DFT results

In6Al3GaP10 (space group Pm), -1.5% biaxial strain in the (100) plane by HSE06 → theoretical band-gap energy 1.91 eV
PuIn2 (space group Cmmm, orthorhombic), +0.75% (100) biaxial strain by HSE06 (remark: not the ground state) → theoretical band-gap energy 0.00 eV
LuGa7(BF4)8 (space group I-42m), start: r²SCAN by GW (G0W0@r2SCAN) → theoretical band-gap energy 3.04 eV
YAuGa (space group Pnma) by r2SCAN → theoretical band-gap energy 0.00 eV
CoIr2Pd (space group R-3m, rhombohedral) by r2SCAN → theoretical band-gap energy 0.00 eV
Li4ZnNpO6 (space group C2, monoclinic) by r2SCAN → theoretical band-gap energy 2.16 eV
Rb3Mn2I2Br5 (space group I4/mmm, tetragonal) by HSE06 → theoretical band-gap energy 4.11 eV
Sr2Mg2Au2SiGe3 (space group C2, monoclinic) by r2SCAN+SOC → theoretical band-gap energy 0.00 eV
BaZr5N7 (space group Cmcm, orthorhombic) by HSE06 → theoretical band-gap energy 0.00 eV
TiNb2Si2 (space group P4/mbm, tetragonal), -0.75% (001) biaxial strain by r2SCAN → theoretical band-gap energy 0.00 eV
TiGe7O16 (space group P2) by r2SCAN → theoretical band-gap energy 3.23 eV
SrSnF6 (space group Fm-3m, cubic) by DD-RSH-CAM → theoretical band-gap energy 13.62 eV
HgGa4P4Te (space group R3m, rhombohedral), -2.4% (0001) biaxial strain by HSE06 (remark: doubtful) → theoretical band-gap energy 0.32 eV
Cd2Zn4S5Te (space group P3) by HSE06 → theoretical band-gap energy 2.63 eV
FeCo2Ni9 (space group P4/mmm) by HSE06 → theoretical band-gap energy 0.00 eV
WRu2Ge (space group P4/mmm, tetragonal) by HSE06 → theoretical band-gap energy 0.00 eV